Calculated properties

Crystal  Symmetry  Theory  Result
Tl3IBrF  P21/m  r²SCAN+rVV10  electrons per atom (filled shells, Br 4p) 5.3; band centre from the valence band top (filled shells, Br 4p) -1.78 eV; electrons per atom (filled shells, F 2p) 5.6; band centre from the valence band top (filled shells, F 2p) -3.35 eV
Na2NiF4  Pbca  r²SCAN+U  electrons per atom (filled shells, Ni 3d) 8.2; band centre from the valence band top (filled shells, Ni 3d) -1.52 eV; electrons per atom (filled shells, F 2p) 5.8; band centre from the valence band top (filled shells, F 2p) -2.51 eV
Co4SnSb12  Im-3  DFT-r2SCAN  electrons per atom (filled shells, Co 3d) 8.0; band centre from the Fermi level (filled shells, Co 3d) -1.98 eV; electrons per atom (filled shells, Sn 5s) 1.8; band centre from the Fermi level (filled shells, Sn 5s) -6.64 eV; electrons per atom (filled shells, Sn 5p) 2.1; band centre from the Fermi level (filled shells, Sn 5p) -3.93 eV
Ga7BN8  Cm, no. 8  DFT-r2SCAN  electrons per atom (filled shells, N 2p) 4.2; band centre from the valence band top (filled shells, N 2p) -3.03 eV
Hf3RuAl3Ge2  P-62m, no. 189  DFT-r2SCAN  electrons per atom (filled shells, Ge 4s) 1.2; band centre from the Fermi level (filled shells, Ge 4s) -10.15 eV; electrons per atom (filled shells, Ge 4p) 3.1; band centre from the Fermi level (filled shells, Ge 4p) -4.24 eV
MnPdAs  P-62m, no. 189  DFT-r2SCAN  electrons per atom (filled shells, As 4p) 4.0; band centre from the Fermi level (filled shells, As 4p) -4.49 eV
Sc5Ge3  P63/mcm  DFT-r2SCAN  electrons per atom (filled shells, Sc 3d) 1.8; band centre from the Fermi level (filled shells, Sc 3d) -1.70 eV; electrons per atom (filled shells, Ge 4s) 1.4; band centre from the Fermi level (filled shells, Ge 4s) -8.69 eV; electrons per atom (filled shells, Ge 4p) 3.4; band centre from the Fermi level (filled shells, Ge 4p) -2.50 eV
Hf2Mo3Si  P63/mmc  DFT-r2SCAN  electrons per atom (filled shells, Hf 5d) 2.9; band centre from the Fermi level (filled shells, Hf 5d) -1.84 eV; electrons per atom (filled shells, Mo 4d) 5.3; band centre from the Fermi level (filled shells, Mo 4d) -2.30 eV; electrons per atom (filled shells, Si 3p) 2.9; band centre from the Fermi level (filled shells, Si 3p) -3.64 eV